CuPt-ordered InGaAs2 (R3m) | GGA-PBEsol | cell volume V (hexagonal axes): 306.3 Å³ | number of formula units Z: 3
LiPt6Cd (P4/mmm) | PET-OMat-S (machine-learned potential) | volume of the conventional unit cell: 124.3 Å³ | number of formula units Z: 1